| formula | space group | theory | result |
|---|---|---|---|
| yttrium silver sulfide (YAgS$_{2}$) | Pnma | HSE | theoretical E$_{g}$ (direct) 3.16 eV; theoretical energy gap including spin-orbit interaction 3.15 eV |
| La6Bi3SbSe2 | C2/m | r²SCAN+rVV10 | electronic density of states N(E$_{F}$) with SO coupling 0.39 per eV per atom |